Simulation summary

1. Sc5C3N in P63mc: BEEF-vdW unit-cell volume (Z = 2) 283.7 Å³
2. ZnGa2SiAs4 in I-42m: HISS unit cell volume 349.8 Å³, number of formula units Z 2
3. K2LiAs in Cmcm: WC volume of the unit cell 480.4 Å³, number of formula units Z 4
4. RbKLaYO4 in P2/m: CAM-B3LYP unit cell volume 143.7 Å³, number of atoms in the cell 8
5. B1 lead monoselenide: SevenNet-l3i5 (machine-learned potential) unit cell volume 240.7 Å³, number of formula units Z 4, volume per atom 30.08 Å³
6. RbReO3S in P21/c: r²SCAN unit-cell volume 524.4 Å³, number of atoms in the cell 24
7. B1 scandium monoarsenide: r²SCAN volume of the unit cell 164.9 Å³, number of formula units Z 4
8. tetragonal trinickel phosphide: MACE-MPA-0 (a learned potential that was trained on PBE), at its own relaxed structure and not DFT's unit cell volume (32 atoms) 351.0 Å³
9. InB3Sb2As2 in Amm2: r²SCAN cell volume V (16 atoms) 311.8 Å³, volume per atom 19.49 Å³
10. Cs2Hg3Sn2S8 in P-1: HISS+SOC volume of the unit cell (15 atoms) 464.6 Å³
11. Cd4ZnSe5 in I-4: r²SCAN volume of the unit cell 550.7 Å³, number of formula units Z 2
12. HfRuRhIn in F-43m: r²SCAN conventional cell volume 264.2 Å³, number of formula units Z 4
13. O1-nickel(IV) oxide: PBE+D2 unit cell volume 29.33 Å³, number of atoms in the cell 3
14. CSi3 in R3m: GFN1-xTB (tight binding) cell volume (hexagonal axes, Z = 3) 195.2 Å³, volume per atom 16.27 Å³
15. RuPdInGa in Pmmm: r²SCAN volume of the unit cell (4 atoms) 61.70 Å³
16. In2O3 in C2/m: SevenNet-l3i5 (machine-learned potential) volume of the unit cell (Z = 4) 275.8 Å³, volume per atom 13.79 Å³